Formula, Functional, Remark, Theoretical gap with tail states [eV]
"glassy Si–Sr–Y–O–N (23.2 at.% Si, 15.9 at.% Sr, 3.9 at.% Y, 34.8 at.% O and 22.2 at.% N)", r²SCAN, a learned potential made the glass, 3.029
amorphous Si69La31 oxide, HSE, a learned potential made the glass, 5.927
amorphous Al75Mg19Si6 oxide, HSE, a learned potential made the glass, 5.046
"glassy Si–Mg–O (24.8 at.% Si, 12.8 at.% Mg and 62.4 at.% O)", HSE, a learned potential made the glass, 5.552
"glassy Si–Ti–O–N (31.5 at.% Si, 3.1 at.% Ti, 57.5 at.% O and 7.8 at.% N)", HSE, a learned potential made the glass, 3.867
"glassy Si–Y–O–N (35.3 at.% Si, 2.3 at.% Y, 39.3 at.% O and 23.1 at.% N)", r²SCAN, a learned potential made the glass, 3.429
"glassy Si–Mg–O (23.1 at.% Si, 15.4 at.% Mg and 61.5 at.% O)", HSE, a learned potential made the glass, 5.636
"glassy Sr–Si–Ta–O (18 at.% Sr, 14.2 at.% Si, 6.1 at.% Ta and 61.7 at.% O)", HSE, a learned potential made the glass, 4.924
"glassy Si–La–Sc–O–N (15.8 at.% Si, 13 at.% La, 10.7 at.% Sc, 47.2 at.% O and 13.3 at.% N)", HSE, a learned potential made the glass, 4.503
amorphous Si78La22 oxynitride with 12% N, HSE, a learned potential made the glass, 4.908